PdSe6I2 (P-1) was studied in rev-vdW-DF2, where its total spin moment equals 0.00 μB per formula unit. Within HSE03, RbCrF6 (R-3) (remark: doubtful) is found to have a total spin moment of 1.00 μB per formula unit. Co3Pt (Pm-3m) was studied in DFT-r2SCAN, where its total spin moment equals 6.38 μB per formula unit. BaCaTi2N4 (P4mm) was studied in DFT-r2SCAN, where its total spin moment equals 0.00 μB per formula unit. Within DFT-PBE, Ca2CoReO6 (P2_1/c) is found to have a total spin moment of 0.00 μB per formula unit. FeCo4 (I4/mmm) was studied in DFT (LDA), where its total spin moment equals 8.61 μB per formula unit. Within OFR2, Lu6CoO12 (R-3) (remark: another spin order may be lower) is found to have a total spin moment of 2.99 μB per formula unit. Within r2SCAN+rVV10, Rb2PdBr4 (rubidium tetrabromopalladate) (P4/mmm) is found to have a total spin moment of 0.00 μB per formula unit. Co4Rh (I4/m) was studied in DFT-r2SCAN, where its total spin moment equals 8.59 μB per formula unit. Sr3MnFeO7 (Cmcm) was studied in DFT-PBEsol (remark: not the ground state), where its total spin moment equals 6.64 μB per formula unit. Within r2SCANh, LiIn5Se4S4 (F-43m) is found to have a total spin moment of 0.00 μB per formula unit. Within DFT-PBEsol, Fe3NiB2 (Fmm2) is found to have a total spin moment of 5.83 μB per formula unit. Within r2SCAN+D4, Bi2Po2Se (R-3m) is found to have a total spin moment of 0.00 μB per formula unit. Within DFT-r2SCAN, HgCd2S3 (Cc) is found to have a total spin moment of 0.00 μB per formula unit. Ca3CuNi2(PO4)4 (C2/c) was studied in r2SCAN+U, where its total spin moment equals 0.00 μB per formula unit. HfTi2SnC (P4/mmm) was studied in DFT-r2SCAN, where its total spin moment equals 0.00 μB per formula unit. Rb2AgCrI6 (P-3m1) was studied in r2SCAN0 (remark: another spin order may be lower), where its total spin moment equals 3.0 μB per formula unit. Within revPBE, Fe3Co2Ni (P-3m1) is found to have a total spin moment of 12.22 μB per formula unit. MgPuI4 (P2/m) was studied in r2SCAN+rVV10, where its total spin moment equals 6.0 μB per formula unit. Be2PoTe (I-42d) was studied in DFT-HSE06, where its total spin moment equals 0.00 μB per formula unit. SrGaSnH (P3m1) was studied in DFT-PBE, where its total spin moment equals 0.00 μB per formula unit. Within DFT-r2SCAN, CsLuCdS3 (Cmcm) is found to have a total spin moment of 0.00 μB per formula unit. Na3VBr6 (C2) was studied in DFT-r2SCAN, where its total spin moment equals 2.0 μB per formula unit. Within DFT-r2SCAN, Ga7Zr3N10 (R3m) is found to have a total spin moment of 0.00 μB per formula unit.